orthorhombic FeNiF₄ (#65) by LDA+U (remark: doubtful: the cell isn't fully relaxed) → net moment per formula unit 6.0 μB
orthorhombic Y₂Fe₂AlSb (#38) by RPBE (remark: another spin order may be lower) → net moment per formula unit 2.76 μB